Simulation summary

Ca2Ir2Si (space group C2/c)
functional: r2SCAN
net magnetic moment: 0.00 μB per formula unit

Rb2RhH7 (space group Fmm2)
functional: r2SCAN
total spin moment: 0.00 μB/formula unit

Rb3GdHf2O4N2 (space group C2/m)
functional: r2SCAN
remark: the magnetic order is undecided
magnetic moment: 7.00 μB/formula unit

Ca2Rh9B6 (space group P6/mmm)
functional: r2SCAN
net magnetic moment: 0.00 μB/formula unit